r²SCANh predicts that Mo4O13Tl2 (space group P6_3) has a theoretical least direct gap of 2.82 eV, a theoretical band gap with spin-orbit coupling of 2.76 eV and a density of 5.00 g/cm³.

DFT (r2SCAN) gives MgNOSc (space group P4/mmm) (at 3 GPa) a lattice constant a of 3.099 Å, a lattice constant c of 4.348 Å, a density of 3.946 g/cm³, a mean distance to the nearest neighbour of 2.174 Å, a shortest distance from Mg to its first shell of neighbours of 2.174 Å and a longest distance from Mg to its first shell of neighbours of 2.192 Å.

DFT (r2SCAN) gives BiO3Sc (space group R3c) (at 300 K) a lattice thermal conductivity of 3.2 W/(m K), an isotopically pure lattice thermal conductivity of 3.2 W/(m K), a lattice thermal conductivity in 100 nm grains of 2.4 W/(m K), a lattice thermal diffusivity of 1.3 mm²/s, an isochoric heat capacity of 2.46 MJ/(m³ K) and a heat capacity weighted anharmonic linewidth percent of frequency of 4.5.

MACE-MPA-0 (machine-learned potential) gives GeSeTe (space group P-3m1) (remark: doubtful: it includes the strain energy of another functional's geometry) an energy of formation of -0.05 eV per atom.